DFT results

formula; space group; system; theory; surface formation energy [J/m^2]
BaBeSi; P63/mmc; (10-12) surface; r2SCAN; 0.7